Simulation summary

## Nb2Pd8As (Immm, #71)
r2SCAN results
volume of the unit cell (Z = 2): 348.0 Å³

## La2Pd2Pt2AgGa3 (I212121)
PET-OMat-S (machine-learned potential) results
volume of the conventional unit cell: 808.0 Å³
number of formula units Z: 4

## ordered In0.4Ga0.6P0.4As0.6 (Imm2, #44)
PET-OMat-S (machine-learned potential) results
unit-cell volume: 496.3 Å³
number of atoms in the cell: 20

## NiSe2 (Pa-3, #205)
PBEsol results
unit cell volume: 198.4 Å³
number of atoms in the cell: 12

## NpBrCl4 (P-1, #2)
r2SCAN+rVV10 results
cell volume V: 362.5 Å³
number of atoms in the cell: 12

## Ba3NiO4 (R-3c, #167)
PBEsol results
volume of the conventional unit cell (hexagonal axes, Z = 6): 855.2 Å³

## Sc5Co3Pt6Al7 (P-6, #174)
PBE results
unit-cell volume (21 atoms): 345.2 Å³

## Sm2O2Se (P-3m1, #164)
r2SCAN+rVV10 results
volume of the unit cell: 92.10 Å³
number of formula units Z: 1

## MgHf3N (Pm-3m, #221)
LAK results
cell volume V: 90.12 Å³
number of atoms in the cell: 5
volume per atom: 18.02 Å³

## Ge-I
PBE+D3(BJ) results
conventional cell volume: 187.4 Å³
number of atoms in the cell: 8

## ScIrRuAs2 (F222, #22)
r2SCAN results
cell volume V (20 atoms): 335.8 Å³

## Cd2SSe (P3m1)
CHGNet 0.3.0 (machine-learned potential) results
conventional cell volume: 224.3 Å³
number of formula units Z: 2

## Ba2ZnIn3 (Cm, #8)
r2SCAN+rVV10 results
cell volume V: 363.0 Å³
number of formula units Z: 2
volume per atom: 30.25 Å³

## Lu5YNiCu3 (P4mm)
r2SCAN results
volume of the unit cell (10 atoms): 212.4 Å³

## SrV2O6 (C2/m)
PET-MAD-S 1.6 (machine-learned potential) results
unit cell volume: 235.6 Å³
number of formula units Z: 2
volume per atom: 13.09 Å³

## Mn2FeZnC (P4/mmm, #123)
SCAN results
remark: doubtful
cell volume V: 58.89 Å³
number of formula units Z: 1

## CoNi2Pt (P2/m, #10)
LDA results
unit-cell volume: 45.58 Å³
number of formula units Z: 1

## VCo2Pb (Fm-3m)
PET-OMat-S (machine-learned potential) results
unit cell volume: 230.9 Å³
number of atoms in the cell: 16

## CoPd4Cu3 (Im-3m, #229)
r2SCAN results
conventional cell volume: 212.6 Å³
number of atoms in the cell: 16
volume per atom: 13.29 Å³

## NbWTa2S6Se2 (Pm, #6)
PBE+D3(BJ) results
unit cell volume: 230.0 Å³
number of atoms in the cell: 12

## DyNiGe (Pnma, #62)
r2SCAN results
cell volume V (12 atoms): 209.6 Å³

## Li5EuS4 (R-3m, #166)
r2SCAN results
unit cell volume (hexagonal axes, Z = 6): 1118 Å³

## Ba2NiSbO6 (Fm-3m)
PBE+U results
unit cell volume: 562.0 Å³
number of formula units Z: 4

## ordered In0.5Ga0.5Bi (P-4m2, #115)
PBE results
volume of the unit cell: 149.1 Å³
number of atoms in the cell: 4